Computed values

- tetragonal AuMg2Sc (P4mm): r2SCAN+SOC (remark: doubtful) average Fermi velocity 5.887 10⁵ m/s
- rhombohedral Cu2PdSr (R-3m), in the SrAgCu2 lattice: mBEEF average Fermi velocity 6.885 10⁵ m/s
- Sc2TeS (R3m), -2% biaxial strain in the (11-20) plane: vdW-DF average Fermi velocity 2.412 10⁵ m/s, strain energy 8.676 meV/atom, average of the two in-plane principal stresses (tension taken as positive) -3.175 GPa
- rhombohedral GaLaNi2 (R-3m), in the LaNi2Si lattice: vdW-DF2 average Fermi velocity 4.194 10⁵ m/s
- Tl2AgSb (Amm2): MS-PBEl (remark: doubtful) average Fermi velocity 7.973 10⁵ m/s
- rhombohedral GeMoO2 (R-3m), uniaxial [11-20] strain of -2%: HSE12s average Fermi velocity 6.969 10⁵ m/s, strain energy 3.025 meV/atom, uniaxial stress σ (positive in tension) -3.696 GPa
- hcp Ba, relaxed from Cmcm: HSEsol (remark: doubtful) average Fermi velocity 3.443 10⁵ m/s
- hexagonal MgSn (P-6m2), in the InSn lattice: HSE06 (remark: doubtful) average Fermi velocity 14.99 10⁵ m/s
- orthorhombic MoNi (Pmma): HSE06 (remark: doubtful) average Fermi velocity 4.203 10⁵ m/s
- cubic Au3Ir (Pm-3m): MS2 average Fermi velocity 3.967 10⁵ m/s
- rhombohedral CGaHf2 (R3m), under an applied pressure of 2 GPa: AM05 average Fermi velocity 5.824 10⁵ m/s
- trigonal CV2 (P-3m1): r2SCAN (remark: doubtful) average Fermi velocity 2.316 10⁵ m/s
- orthorhombic HfSi (Cmcm): r2SCAN+rVV10 (remark: doubtful) average Fermi velocity 5.425 10⁵ m/s
- Sr2CuSi (R3m): HISS (remark: doubtful) average Fermi velocity 4.249 10⁵ m/s
- tetragonal AgCu2Pd (P4/mmm), in the PdCu2In lattice: PBEsol average Fermi velocity 7.197 10⁵ m/s
- B2 CaPd: WC (remark: doubtful) average Fermi velocity 4.523 10⁵ m/s